Crystal	Symmetry	Case	Method	ΔE_F* (r2SCAN) [eV]
CoNi2Pt2	R-3m	(0001) surface, slab: large	DFT-r2SCAN	1.09